compound	space group	system	functional	remark	top optical phonon [cm⁻¹]
monoclinic SbSe<sub>3</sub>Sn	P2<sub>1</sub>/m	-	r²SCAN+rVV10	without LO-TO splitting	210
rhombohedral Mo-Co-Al compound Mo<sub>3</sub>Co<sub>3</sub>Al<sub>2</sub>	R32	at 8 GPa	GGA-PBEsol	without LO-TO splitting	361
Pb2AlTaO6	Fm-3m	-	SevenNet-l3i5 (machine-learned potential)	without LO-TO splitting	803
orthorhombic Au-Ag-Sn compound AuAg<sub>4</sub>Sn	Amm2	-	MACE-MPA-0 (machine-learned potential)	without LO-TO splitting	133
orthorhombic Ag<sub>3</sub>Al<sub>2</sub>GaLi<sub>3</sub>Sc<sub>3</sub>	Imm2	(001) in-plane biaxial strain of +1%	r²SCAN	without LO-TO splitting	394
Zn3BeTe4	P-43m	-	r²SCAN+rVV10	without LO-TO splitting	419
orthorhombic yttrium gallium sulfide Y<sub>3</sub>GaS<sub>6</sub>	Cmc2<sub>1</sub>	-	r²SCAN	without LO-TO splitting	373
Au4Cu2Ga	I4/mmm	-	PET-OMat-S (machine-learned potential)	doubtful: it relaxed to a cell whose proportions differ from the given one's by over 8%; without LO-TO splitting	190
tetragonal zirconium titanium oxide Zr<sub>2</sub>TiO<sub>6</sub>	P4<sub>2</sub>/mnm	-	r²SCAN	without LO-TO splitting	790
orthorhombic ordered ZnTe<sub>0.75</sub>Se<sub>0.25</sub>	Amm2	-	BEEF-vdW	without LO-TO splitting	187
tetragonal CLu<sub>4</sub>S<sub>3</sub>	I4/mmm	-	PET-OMAD-S (machine-learned potential)	without LO-TO splitting	488
CaRuF6	R-3	-	r²SCAN	without LO-TO splitting	627
GaPbIO6	P312	-0.5% biaxial strain in the (0001) plane	GGA-PBEsol	without LO-TO splitting	669
tetragonal zirconium tin oxide ZrSnO<sub>4</sub>	I-4m2	(001) in-plane biaxial strain of +1.6%	rigid-ion Morse (force field)	without LO-TO splitting	822
cubic calcium lanthanum oxide CaLa<sub>2</sub>O<sub>4</sub>	Fd-3m	-	r²SCAN	without LO-TO splitting	486
hexagonal iron nickel phosphide FeNiP	P-62m	+1.8% shear, axes [11-20] and [0001]	r²SCAN	without LO-TO splitting	410